Simulation summary

GFN1-xTB (tight binding) run on RuCo3Si8 (space group Cmmm) finished: unit cell volume (Z = 2) = 344.9 Å³
rVV10 run on C40 TaSi2 (space group P6422) finished: unit cell volume (9 atoms) = 133.7 Å³
DFT (r2SCAN) run on Sr3Au3Al2 (space group Cmcm) finished: unit cell volume (Z = 4) = 825.3 Å³
hybrid DFT (HSE06) run on MgZnSi2P4 (space group I-4) finished: unit cell volume = 318.4 Å³, number of formula units Z = 2
EAM (force field) run on Fe2PtPd (space group Pmmm) finished: unit cell volume = 52.02 Å³, number of formula units Z = 1
r2SCAN+rVV10 run on BaHg5Te (space group P4/nmm) finished: unit cell volume = 421.1 Å³, number of formula units Z = 2, volume per atom = 30.08 Å³
DFT (r2SCAN) run on NiV2Te2O10 (space group P-1) finished: unit cell volume (Z = 1) = 177.9 Å³, volume per atom = 11.86 Å³
DFT (PBEsol) run on ordered Mg0.75Zn0.25LaSn (space group C2/m) (remark: doubtful: it relaxed to a cell whose proportions differ from the given one's by over 8%) finished: unit cell volume = 654.5 Å³, number of atoms in the cell = 24
PET-MAD-S 1.6 (machine-learned potential) run on Pb4SSe2Te (space group Cmme) finished: unit cell volume = 971.1 Å³, number of formula units Z = 4
PET-OMAD-S (machine-learned potential) run on Al2PAs (space group P-4m2) finished: unit cell volume = 86.51 Å³, number of formula units Z = 1
PET-OMat-S+D3(BJ) (machine-learned potential) run on CsBeP (space group P4/nmm) finished: unit cell volume = 139.5 Å³, number of atoms in the cell = 6, volume per atom = 23.25 Å³
SG4 run on In4PAsN2 (space group P-42m) finished: unit cell volume (8 atoms) = 163.9 Å³
HSE12s run on Fe4O5 (space group Cmcm) (remark: not the ground state) finished: unit cell volume (36 atoms) = 356.3 Å³
hybrid DFT (HSE06) run on CN (space group Pnnm) finished: unit cell volume (Z = 4) = 48.48 Å³
PET-OMat-S (machine-learned potential) run on NaZn2In2 (space group I4/mmm) finished: unit cell volume (10 atoms) = 233.7 Å³
DFT (r2SCAN) run on Tl8S2TeSe (space group P-1) finished: unit cell volume = 400.8 Å³, number of formula units Z = 1, volume per atom = 33.40 Å³
PBE+U run on KCrAsO4 (space group Pna2_1) finished: unit cell volume (28 atoms) = 458.4 Å³
HISS run on Rh3In (space group Pm-3m) finished: unit cell volume (Z = 1) = 59.07 Å³
DFT (PBE) run on Ni2AsI (space group R3m) finished: unit cell volume (hexagonal axes) = 265.9 Å³, number of formula units Z = 3
DFT (r2SCAN) run on NaLi4CuN2 (space group Imm2) finished: unit cell volume (Z = 2) = 184.6 Å³, volume per atom = 11.54 Å³
PET-OMat-S (machine-learned potential) run on Ga3PAsSb (space group P3m1) finished: unit cell volume = 149.0 Å³, number of atoms in the cell = 6
DFT (PBEsol) run on Zr2GaN (space group R3m) finished: unit cell volume (hexagonal axes, 12 atoms) = 189.3 Å³
r2SCAN+rVV10 run on Sr2ZnBi2 (space group Cmc2_1) finished: unit cell volume = 666.0 Å³, number of atoms in the cell = 20
BEEF-vdW run on Zr6FeIn2 (space group P-62m) finished: unit cell volume = 195.8 Å³, number of formula units Z = 1